Computed values

[r2SCAN+U] Np(PO4)Cl (C2/m): nearest neighbours (P–O) = 1.51 Å, nearest neighbours (Np–O) = 2.20 Å, nearest neighbours (Np–Cl) = 2.69 Å
[DFT-r2SCAN] orthorhombic Ti₂AuB₂ (Cmmm): nearest neighbours (B–B) = 1.76 Å, nearest neighbours (Ti–B) = 2.33 Å, nearest neighbours (Au–B) = 2.40 Å
[DFT-r2SCAN] PrPS (Pnma): nearest neighbours (P–P) = 2.24 Å, nearest neighbours (Pr–S) = 2.86 Å
[r2SCAN+U] BeNiGe2O6 (C2/c): nearest neighbours (Be–O) = 1.64 Å, nearest neighbours (Ge–O) = 1.73 Å, nearest neighbours (Ni–O) = 2.03 Å
[DFT-r2SCAN] orthorhombic TiCu₃Al (Cmcm): nearest neighbours (Cu–Cu) = 2.47 Å, nearest neighbours (Cu–Al) = 2.56 Å, nearest neighbours (Ti–Cu) = 2.57 Å
[DFT-r2SCAN] hexagonal LaTeF (P6̄m2): nearest neighbours (La–F) = 2.49 Å, nearest neighbours (La–Te) = 3.37 Å
[DFT-r2SCAN] tetragonal HfRuRhGe (I4̄m2): nearest neighbours (Hf–Rh) = 2.72 Å, nearest neighbours (Hf–Ru) = 2.72 Å, nearest neighbours (Ru–Ge) = 2.72 Å
[DFT-r2SCAN] tetragonal NaInPb (P4/nmm): nearest neighbours (In–Pb) = 3.11 Å, nearest neighbours (Na–Pb) = 3.29 Å
[DFT-r2SCAN] Zr3CN2 (C2/c): nearest neighbours (Zr–C) = 2.29 Å, nearest neighbours (Zr–N) = 2.30 Å
[r2SCAN+rVV10] tetragonal Ga₂TeS₂ (I4₁md): nearest neighbours (Ga–S) = 2.29 Å, nearest neighbours (Ga–Te) = 2.56 Å
[DFT-r2SCAN] trigonal Tl₂Zr(AsO₄)₂ (P3̄): nearest neighbours (As–O) = 1.67 Å, nearest neighbours (Zr–O) = 2.09 Å, nearest neighbours (Tl–O) = 2.70 Å
[DFT-r2SCAN] tetragonal WCo₈ (I4/mmm): nearest neighbours (Co–Co) = 2.44 Å, nearest neighbours (W–Co) = 2.55 Å
[DFT-r2SCAN] orthorhombic Zr₃Mn₂Al₆ (Pmmn): nearest neighbours (Mn–Al) = 2.56 Å, nearest neighbours (Al–Al) = 2.62 Å, nearest neighbours (Zr–Al) = 2.84 Å
[DFT-r2SCAN] Tl3Cr2PuS6 (C2/m): nearest neighbours (Cr–S) = 2.44 Å, nearest neighbours (Pu–S) = 2.72 Å, nearest neighbours (Tl–S) = 3.10 Å
[r2SCAN+U] tetragonal MnOF (P4₁2₁2): nearest neighbours (Mn–O) = 1.91 Å, nearest neighbours (Mn–F) = 1.95 Å
[DFT-r2SCAN] cubic Y₂CuAu (Fm3̄m): nearest neighbours (Y–Au) = 3.06 Å, nearest neighbours (Y–Cu) = 3.06 Å
[r2SCAN+rVV10] La4Y3S8 (C2/m): nearest neighbours (Y–S) = 2.77 Å, nearest neighbours (La–S) = 2.85 Å
[DFT-r2SCAN] Zn7V3O12(SO4)(OH)3 (P63mc): nearest neighbours (H–O) = 0.97 Å, nearest neighbours (S–O) = 1.45 Å, nearest neighbours (V–O) = 1.71 Å, nearest neighbours (Zn–O) = 2.01 Å
[r2SCAN+U+rVV10] α-VTeO₄: nearest neighbours (V–O) = 1.63 Å, nearest neighbours (Te–O) = 1.86 Å
[r2SCAN+rVV10] ikunolite (Bi₄S₃) (R3̄m): nearest neighbours (Bi–S) = 2.77 Å, nearest neighbours (Bi–Bi) = 3.00 Å
[DFT-r2SCAN] tetragonal Zr₂Pd₉In (P4/mmm): nearest neighbours (Zr–Pd) = 2.78 Å, nearest neighbours (Pd–Pd) = 2.81 Å, nearest neighbours (Pd–In) = 2.83 Å
[r2SCAN+rVV10] monoclinic C₄H₂Cl₂N₂S (P2₁/c): nearest neighbours (C–H) = 1.08 Å, nearest neighbours (C–N) = 1.27 Å, nearest neighbours (C–C) = 1.35 Å, nearest neighbours (N–S) = 1.64 Å, nearest neighbours (C–Cl) = 1.74 Å
[DFT-r2SCAN] triclinic RbLiSeO₃·2H₂O (P1): nearest neighbours (H–O) = 0.99 Å, nearest neighbours (Se–O) = 1.70 Å, nearest neighbours (Li–O) = 1.91 Å, nearest neighbours (Rb–O) = 2.99 Å
[r2SCAN+rVV10] orthorhombic tin selenide (Pnma): nearest neighbours (Sn–Se) = 2.76 Å